Computed values

| Formula | Space group | Method | Result |
|---|---|---|---|
| ScRu2Sb | Fm-3m | DFT-r2SCAN | unit cell volume 255.5 Å³; number of formula units Z 4 |
| Rb6Na2Au4Bi3Sb | Cm, no. 8 | PET-OMat-S+D3(BJ) (machine-learned potential) | unit cell volume 1108 Å³; number of formula units Z 2; volume per atom 34.63 Å³ |
| Sr-Pt-Au compound Sr8Pt2Au3 | Cmmm, no. 65 | DFT-r2SCAN | unit cell volume (Z = 2) 841.1 Å³ |
| thallium mercury bromide Tl3HgBr5 | I4/mcm, no. 140 | r2SCAN+rVV10 | cell volume V (36 atoms) 1138 Å³ |
| potassium silver gold sulfide K2AgAuS2 | C2/m, no. 12 | DFT-PBEsol | unit cell volume 315.0 Å³; number of formula units Z 2 |
| lithium neptunium plutonium selenide Li3Np2PuSe6 | C2/m, no. 12 | DFT-r2SCAN | conventional cell volume 591.4 Å³; number of formula units Z 2 |
| NdZrIr | P4/nmm | DFT-r2SCAN | cell volume 145.8 Å³; number of atoms in the cell 6 |
| Co2Rh4AsP2 | I4mm, no. 107 | DFT-r2SCAN | conventional cell volume (Z = 2) 243.2 Å³ |